Simulation summary

HSE06 predicts that germanium(IV) oxide (GeO2) (P321) has a conventional cell volume of 246.0 Å³ and a number of formula units Z of 9. PBE gives Cs2InSbBr6 (Fm-3m) a conventional cell volume (40 atoms) of 1660 Å³ and a volume per atom of 41.49 Å³. r2SCAN0 gives Cs2LiAlF6 (Fm-3m) a conventional cell volume (40 atoms) of 602.0 Å³. r2SCAN+D3(BJ) predicts that Ga4Te2SeS (Pm) has a conventional cell volume of 214.8 Å³ and a number of atoms in the cell of 8. r2SCAN+rVV10 gives Rb5O2Cl2 (C2/m) a conventional cell volume (Z = 2) of 548.5 Å³. r2SCAN gives In4P2AsSb (R3m) a conventional cell volume (hexagonal axes, 24 atoms) of 688.5 Å³. r2SCAN+rVV10 predicts that ThNTe (I4/mmm) has a conventional cell volume (Z = 4) of 297.6 Å³. EAM (force field) gives Mg3WPt12 (P4/mmm) a conventional cell volume (Z = 1) of 251.4 Å³.